Computed values

r2SCAN+rVV10 run on Hg2TeI2 (P212121) finished: volume of the unit cell (Z = 8) = 1560 Å³, volume per atom = 39.01 Å³
DFT (r2SCAN) run on trigonal Fe₇Ni₂ (P3̄m1, #164) finished: unit cell volume = 104.2 Å³, number of atoms in the cell = 9
DFT-PBE run on orthorhombic MnZnTiO₄ (Imma, #74) finished: volume of the conventional unit cell (28 atoms) = 318.5 Å³
r2SCAN+rVV10 run on cubic In₄AsP₃ (P4̄3m, #215) finished: conventional cell volume = 209.0 Å³, number of formula units Z = 1, volume per atom = 26.12 Å³
r2SCAN+rVV10 run on tetragonal MgInGaS₄ (I4̄, #82) finished: cell volume V = 323.8 Å³, number of atoms in the cell = 14, volume per atom = 23.13 Å³
MACE-MPA-0 (machine-learned potential) run on tetragonal RbLi₂H₃ (I4/mmm, #139) finished: unit cell volume = 162.7 Å³, number of formula units Z = 2
r2SCAN+U run on hexagonal Sr₅Cr₃O₁₂F (P6₃, #173) finished: unit-cell volume = 638.0 Å³, number of atoms in the cell = 42
PET-OMat-S (machine-learned potential) run on orthorhombic TaMo₃W₄B₄ (Amm2, #38) finished: cell volume V = 300.8 Å³, number of atoms in the cell = 24, volume per atom = 12.53 Å³
DFT-PBEsol run on CsCl-type RuSi (Pm-3m) finished: volume of the conventional unit cell (2 atoms) = 24.65 Å³
SevenNet-l3i5 (machine-learned potential) run on trigonal Pb₅ZnS₆ (P3̄m1, #164) finished: unit cell volume = 301.8 Å³, number of formula units Z = 1
DFT (r2SCAN) run on Ni2RuZnGa2 (Cmmm) finished: unit-cell volume = 149.4 Å³, number of atoms in the cell = 12
r2SCAN+D3(BJ) run on monoclinic AlInGa₆Te₆S₂ (Cm, #8) finished: volume of the unit cell = 919.4 Å³, number of formula units Z = 2
r2SCAN+D3(BJ)-ATM run on rhombohedral Ti₂NbTa₂Si₅ (R3m, #160) finished: unit cell volume (hexagonal axes) = 496.2 Å³, number of atoms in the cell = 30
MACE-MPA-0 (machine-learned potential) run on tetragonal Zr₂ZnSi (P4/mmm, #123) finished: volume of the unit cell (4 atoms) = 71.82 Å³
DFT (r2SCAN) run on trigonal MgZnAsI (P3m1, #156) finished: unit-cell volume (Z = 1) = 99.68 Å³
r2SCAN+rVV10 run on AcOF (R-3m) finished: unit-cell volume (hexagonal axes, Z = 6) = 316.1 Å³
DFT-PBEsol run on rhombohedral scandia (R3̄c, #167) finished: unit-cell volume (hexagonal axes) = 345.1 Å³, number of formula units Z = 6
DFT (r2SCAN) run on orthorhombic HfV₃C (Pnma, #62) finished: cell volume (Z = 4) = 256.6 Å³
PET-MAD-S 1.6 (machine-learned potential) run on B2 ZrRu (Pm3̄m, #221) finished: unit-cell volume (Z = 1) = 34.98 Å³
r2SCAN+U run on CuRuO2 (P21/m) finished: volume of the unit cell = 90.96 Å³, number of atoms in the cell = 8, volume per atom = 11.37 Å³
r2SCAN+rVV10 run on trigonal RhMn₃Se₈ (P3̄m1, #164) finished: volume of the conventional unit cell (12 atoms) = 244.9 Å³, volume per atom = 20.41 Å³
DFT (r2SCAN) run on monoclinic Zr₂Nb₃AlGeSi₂ (P2₁, #4) finished: unit-cell volume (18 atoms) = 310.7 Å³
optB88-vdW run on orthorhombic PtCuPS₂ (Cmc2₁, #36) finished: unit-cell volume (Z = 4) = 346.1 Å³
PBE+D3(BJ) run on trigonal SnPtS₂Te₂ (P3m1, #156) finished: unit cell volume (6 atoms) = 137.6 Å³, volume per atom = 22.93 Å³